Calculated properties

DFT-LDA predicts that CoTa2O6 (P42/mnm) has a cell volume V of 196.7 Å³ and a number of atoms in the cell of 18.
TM predicts that TlPtPO₆ (P312, #149) has a unit cell volume (9 atoms) of 99.94 Å³ and a volume per atom of 11.10 Å³.
DFT (r2SCAN) predicts that Cs2HfTe3O12 (R-3m) has a volume of the unit cell (hexagonal axes) of 827.8 Å³ and a number of formula units Z of 3.
DFT (r2SCAN) gives Ca₂RhNiZn (Imm2, #44) a unit cell volume (10 atoms) of 194.5 Å³.
DFT (r2SCAN) gives In₃VO₆ (R3̄, #148) a cell volume V (hexagonal axes) of 743.4 Å³ and a number of atoms in the cell of 60.
PET-MAD-S 1.6+D3(BJ) (machine-learned potential) predicts that beta-AgAlO₂ has a cell volume V (Z = 4) of 202.3 Å³.
DFT (r2SCAN) gives Pt6SiGe (I-42m) a cell volume V of 240.3 Å³ and a number of formula units Z of 2.
r2SCAN+U predicts that orthorhombic La₃Ni₂O₇ (Cmcm, #63) has a volume of the conventional unit cell (48 atoms) of 608.2 Å³ and a volume per atom of 12.67 Å³.
PET-OMat-S (machine-learned potential) gives Cu₂O (Cmcm, #63) a volume of the unit cell (Z = 4) of 161.3 Å³.
DFT (PBEsol) predicts that full-Heusler Co₂FeAl has a unit cell volume (Z = 4) of 179.6 Å³.
MACE-MPA-0 (machine-learned potential) predicts that Zr₂Nb₃C₂N₃ (Cm, #8) has a unit cell volume (Z = 2) of 234.6 Å³.
B3LYP predicts that Mn₁₅Si₂₆ (I4̄2d, #122) has a unit cell volume of 2088 Å³ and a number of formula units Z of 4.
PET-OMat-S (machine-learned potential) predicts that Co₃NiAl₄ (Im3̄m, #229) has a volume of the conventional unit cell (16 atoms) of 187.6 Å³ and a volume per atom of 11.72 Å³.
DFT (PBEsol) gives rock-salt BaO a unit-cell volume of 165.4 Å³ and a number of atoms in the cell of 8.
DFT (r2SCAN) gives Dy₃Os (Pnma, #62) a unit cell volume of 419.4 Å³ and a number of atoms in the cell of 16.
DFT (PBEsol) predicts that Mo₅WRu₄ (P4/mmm, #123) has a unit cell volume of 147.7 Å³ and a number of formula units Z of 1.
DFT (r2SCAN) gives Fr4Be3O5 (C2/c) a cell volume (Z = 4) of 953.8 Å³ and a volume per atom of 19.87 Å³.
hybrid DFT (HSE06) gives Na2Sb2TeSe3 (P1) a unit cell volume of 231.4 Å³, a number of formula units Z of 1 and a volume per atom of 28.93 Å³.
DFT (r2SCAN) predicts that ScHfBi (I4/mmm, #139) has a unit cell volume (12 atoms) of 286.1 Å³.
DFT (PBEsol) gives MgLa2O4 (I4/mmm) a volume of the conventional unit cell of 186.2 Å³ and a number of formula units Z of 2.
PET-MAD-S 1.6 (machine-learned potential) gives BaPtAl (P-6m2) a unit cell volume (3 atoms) of 81.47 Å³.
DFT (PBEsol) predicts that Pd₄Au₅ (Immm, #71) has a cell volume V of 285.5 Å³ and a number of atoms in the cell of 18.
rev-vdW-DF2 predicts that Ca7Bi3O2 (Cmmm) has a unit cell volume of 587.5 Å³ and a number of atoms in the cell of 24.
DFT (PBEsol) predicts that Ti₆BP₂ (P6̄2m, #189) has a volume of the conventional unit cell of 122.6 Å³ and a number of atoms in the cell of 9.